DFT results

PET-MAD-S 1.6 (machine-learned potential) run on W-Mo-Al compound W4MoAl (space group P4/mmm, tetragonal) finished: cell volume = 93.71 Å³, number of formula units Z = 1
EAM (force field) run on Fe-Pd compound FePd8 (space group I4/mmm, tetragonal) finished: unit cell volume (18 atoms) = 259.1 Å³
PBEsol+D3(BJ) run on Sr-Mg-Ga compound SrMg6Ga2 (space group P4/mmm, tetragonal) finished: conventional cell volume = 199.3 Å³, number of atoms in the cell = 9, volume per atom = 22.14 Å³
PET-OMat-S (machine-learned potential) run on Ce2HfO6 (space group P-3m1) finished: volume of the conventional unit cell = 113.9 Å³, number of atoms in the cell = 9
r2SCAN run on MgZn4SeS4 (space group Cm, monoclinic) finished: unit cell volume (20 atoms) = 414.9 Å³
rigid-ion Morse (force field) run on ZnAl2O4 spinel (space group Fd-3m) finished: volume of the unit cell (56 atoms) = 522.1 Å³
PBEsol run on Ti-Ta-Re compound TiTaRe2 (space group Fm-3m, cubic) finished: unit-cell volume (Z = 4) = 245.4 Å³
rev-vdW-DF2 run on sodium nitride Na2N (space group Fmm2, orthorhombic) finished: volume of the unit cell (Z = 24) = 1710 Å³
PET-OMat-S+D3(BJ) (machine-learned potential) run on WSSe (space group P-3m1, trigonal) finished: unit cell volume (6 atoms) = 112.8 Å³, volume per atom = 18.80 Å³
r2SCAN run on CmVO4 (space group P2_1/c, monoclinic) finished: volume of the conventional unit cell = 316.6 Å³, number of atoms in the cell = 24
PET-OMat-S+D3(BJ) (machine-learned potential) run on cesium scandium chloride CsScCl4 (space group P4_2/nmc, tetragonal) finished: unit cell volume = 445.6 Å³, number of atoms in the cell = 12, volume per atom = 37.13 Å³
r²SCAN+rVV10 run on Sc-Rh-Ag compound ScRh2Ag (space group P4/mmm, tetragonal) finished: cell volume V (Z = 1) = 61.82 Å³
r2SCAN run on Mn-Ir compound MnIr4 (space group I4/m, tetragonal) finished: volume of the unit cell (10 atoms) = 140.2 Å³
PET-MAD-S 1.6+D3(BJ) (machine-learned potential) run on C2I4O2Pt2 (space group C2/c, monoclinic) finished: volume of the unit cell = 1129 Å³, number of atoms in the cell = 40
PBE run on diamond (carbon) finished: unit cell volume (8 atoms) = 45.56 Å³
r2SCAN run on radium barium titanium oxide Ra2BaTiO5 (space group P4/mmm, tetragonal) finished: unit-cell volume = 157.4 Å³, number of atoms in the cell = 9
r²SCAN+rVV10 run on potassium lead magnesium chloride KPbMgCl6 (space group P-31c, trigonal) finished: volume of the unit cell (Z = 2) = 521.3 Å³
SevenNet-l3i5 (machine-learned potential) run on zirconium germanate (space group Cmmm, orthorhombic) finished: volume of the conventional unit cell = 138.5 Å³, number of atoms in the cell = 12
rVV10 run on C2H6P10S2 (space group P-1, triclinic) finished: unit cell volume = 311.9 Å³, number of atoms in the cell = 20, volume per atom = 15.59 Å³
r2SCAN run on In2AsSb (space group R3m, rhombohedral) finished: volume of the unit cell (hexagonal axes) = 763.4 Å³, number of atoms in the cell = 24
PET-OMAD-S (machine-learned potential) run on AuAlGeSe4 (space group I-4, tetragonal) finished: unit cell volume = 336.4 Å³, number of atoms in the cell = 14, volume per atom = 24.03 Å³
SevenNet-0 (machine-learned potential) run on Cr-Rh compound CrRh4 (space group I4/m, tetragonal) finished: volume of the conventional unit cell (Z = 2) = 138.4 Å³
PBE+D3(BJ) run on ReSSe (space group R3m, rhombohedral) finished: volume of the conventional unit cell (hexagonal axes) = 160.2 Å³, number of atoms in the cell = 9
SCAN run on PtCuAl (space group Fmmm) finished: volume of the conventional unit cell (Z = 8) = 369.3 Å³, volume per atom = 15.39 Å³